Calculations on Ti9Te16 in P2/m with r2SCAN+rVV10 yield an energy above hull of 6 meV/atom, a cohesive energy of 4.22 eV/atom, a states at Fermi level of 0.51 per eV per atom, an unenhanced Sommerfeld coefficient of 29.8 mJ/(mol K²), a density of 6.22 g/cm³ and a formation energy with spin-orbit coupling of -0.839 eV/atom. Calculations on Ag5 Al5 Ba1 La1 in #47 with r2SCAN yield an energy above hull of 40 meV/atom, a cohesive energy of 3.50 eV/atom, a states at Fermi level of 0.38 per eV per atom, an unenhanced Sommerfeld coefficient of 10.8 mJ/(mol K²) and a density of 6.32 g/cm³. With r2SCAN, we obtain for Ba1 Rh4 Sn2 Sr1 in #187 an energy above hull of 53 meV/atom, a cohesive energy of 4.50 eV/atom, a states at Fermi level of 0.60 per eV per atom, an unenhanced Sommerfeld coefficient of 11.28 mJ/(mol K²), a density of 7.44 g/cm³ and a formation energy with spin-orbit coupling of -0.486 eV/atom. With r2SCAN, we obtain for HfCo4Al3 in P4/mmm an energy above hull of 41 meV/atom, a cohesive energy of 5.01 eV/atom, a states at Fermi level of 0.24 per eV per atom, an unenhanced Sommerfeld coefficient of 4.56 mJ/(mol K²), a density of 8.17 g/cm³ and a formation energy with spin-orbit coupling of -0.508 eV/atom. With r2SCAN, we obtain for Ca4 Ge3 Pt4 in #15 an energy above hull of 0.0 meV/atom, a cohesive energy of 4.90 eV/atom, a states at Fermi level of 0.28 per eV per atom, an unenhanced Sommerfeld coefficient of 7.4 mJ/(mol K²), a density of 8.53 g/cm³ and a formation energy with spin-orbit coupling of -0.998 eV/atom. With r2SCAN, we obtain for Sc3CoIn2 in P4/mmm an energy above hull of 1 meV/atom, a cohesive energy of 4.10 eV/atom, a states at Fermi level of 0.46 per eV per atom, an unenhanced Sommerfeld coefficient of 6.48 mJ/(mol K²) and a density of 5.81 g/cm³. With r2SCAN, we obtain for Al1 In3 Sr2 in #156 an energy above hull of 16 meV/atom, a cohesive energy of 2.92 eV/atom, a states at Fermi level of 0.10 per eV per atom, an unenhanced Sommerfeld coefficient of 1.44 mJ/(mol K²) and a density of 5.28 g/cm³. With r2SCAN, we obtain for Cu2 Ni1 Pd8 in #12 an energy above hull of 19 meV/atom, a cohesive energy of 4.15 eV/atom, a states at Fermi level of 0.91 per eV per atom, an unenhanced Sommerfeld coefficient of 23.5 mJ/(mol K²) and a density of 11.12 g/cm³. Calculations on Be2 Mn1 in #194 with r2SCAN yield an energy above hull of 0.0 meV/atom, a cohesive energy of 3.85 eV/atom, a states at Fermi level of 0.19 per eV per atom, an unenhanced Sommerfeld coefficient of 1.35 mJ/(mol K²) and a density of 4.32 g/cm³. Measurements on it find a density of 4.494 g/cm³ (X-ray density). Calculations on YCoAl in P-62m with r2SCAN yield an energy above hull of 53 meV/atom, a cohesive energy of 4.48 eV/atom, a states at Fermi level of 0.62 per eV per atom, an unenhanced Sommerfeld coefficient of 4.41 mJ/(mol K²) and a density of 5.34 g/cm³. With r2SCAN, we obtain for YbCo2Al8 in Pbam an energy above hull of 0.0 meV/atom, a cohesive energy of 4.09 eV/atom, a states at Fermi level of 0.25 per eV per atom, an unenhanced Sommerfeld coefficient of 6.6 mJ/(mol K²), a density of 4.88 g/cm³ and a formation energy with spin-orbit coupling of -0.435 eV/atom. Calculations on Au1 Bi2 Ca1 in #129 with r2SCAN+rVV10 yield an energy above hull of 92 meV/atom, a cohesive energy of 3.28 eV/atom, a states at Fermi level of 0.44 per eV per atom, an unenhanced Sommerfeld coefficient of 4.16 mJ/(mol K²), a density of 10.33 g/cm³ and a formation energy with spin-orbit coupling of -0.504 eV/atom. With r2SCAN, we obtain for Co4 Ge3 La2 Sb1 in #99 an energy above hull of 74 meV/atom, a cohesive energy of 4.62 eV/atom, a states at Fermi level of 0.52 per eV per atom, an unenhanced Sommerfeld coefficient of 12.2 mJ/(mol K²), a density of 7.79 g/cm³ and a formation energy with spin-orbit coupling of -0.523 eV/atom. With r2SCAN, we obtain for La1 Mg1 Zn2 in #225 an energy above hull of 0.0 meV/atom, a cohesive energy of 2.49 eV/atom, a states at Fermi level of 0.39 per eV per atom, an unenhanced Sommerfeld coefficient of 3.64 mJ/(mol K²) and a density of 5.54 g/cm³. As measured, La1 Mg1 Zn2 (phase not stated) has a Sommerfeld coefficient of 5.4 mJ/(mol K²) (polycrystal, specific heat). With r2SCAN, we obtain for Nb8 Sn1 in #139 an energy above hull of 51 meV/atom, a cohesive energy of 6.13 eV/atom, a states at Fermi level of 1.11 per eV per atom, an unenhanced Sommerfeld coefficient of 23.58 mJ/(mol K²), a density of 8.61 g/cm³ and a formation energy with spin-orbit coupling of -0.050 eV/atom. With r2SCAN, we obtain for Sr2LaZn2 in P4/mbm an energy above hull of 100 meV/atom, a cohesive energy of 2.23 eV/atom, a states at Fermi level of 0.74 per eV per atom, an unenhanced Sommerfeld coefficient of 8.70 mJ/(mol K²) and a density of 4.54 g/cm³.